When rhombohedral Y3N2 in R-3m, no. 166 is calculated with LDA, the cell volume per atom is 17.6 Å^3/atom.